| formula | symmetry | theory | remark | result |
|---|---|---|---|---|
| AuCl6Na2Y | Fm-3m | PBE | - | volume of the unit cell 1209 Å³; number of formula units Z 4 |
| CoInMg4 | Immm | r²SCAN | - | volume of the unit cell (24 atoms) 487.2 Å³ |
| wurtzite CdTe | P63mc | PBEsol | doubtful | volume of the unit cell (Z = 2) 135.5 Å³ |
| FeCoTe2 | P-3m1 | PBEsol | - | volume of the unit cell (4 atoms) 66.47 Å³ |
| Cd3SSeTe | Cm | PBE | - | volume of the unit cell 366.5 Å³; number of atoms in the cell 12 |
| AlMoW2 | Ama2 | optPBE-vdW | - | volume of the unit cell (16 atoms) 250.2 Å³; volume per atom 15.64 Å³ |
| Ga2O8SbW | Cmmm | r²SCAN | doubtful: the cells may be in different spin or electronic states, so their differences needn't come from the stated change | volume of the unit cell 260.0 Å³; number of atoms in the cell 24 |
| rutile-type IrO2 | - | MACE-MPA-0 (machine-learned potential) | - | volume of the unit cell (6 atoms) 66.66 Å³; volume per atom 11.11 Å³ |
| Na3NiO2 | P42/mnm | r²SCAN | - | volume of the unit cell 180.9 Å³; number of atoms in the cell 12 |
| BaBe4P4Sr | P4/mmm | r²SCAN | - | volume of the unit cell 174.6 Å³; number of formula units Z 1; volume per atom 17.46 Å³ |
| Ag3C6CoN6 | C2/m | PBEsol | - | volume of the unit cell (32 atoms) 520.6 Å³ |
| Bi2HfNiO6 | P21/m | r2SCAN+U+rVV10 | - | volume of the unit cell 255.6 Å³; number of formula units Z 2 |
| BaLaAgS3 | Cmcm | HSE06 | - | volume of the unit cell 632.9 Å³; number of atoms in the cell 24 |
| ordered BeZn0.5Cd0.5Se2 | Pc | PBEsol | - | volume of the unit cell (16 atoms) 328.5 Å³ |
| HfP2S6 | R3 | HSE06+D3 | - | volume of the unit cell (hexagonal axes) 597.2 Å³; number of atoms in the cell 27; volume per atom 22.12 Å³ |
| Mg2Rh | C2/m | PBEsol | - | volume of the unit cell (6 atoms) 101.1 Å³; volume per atom 16.85 Å³ |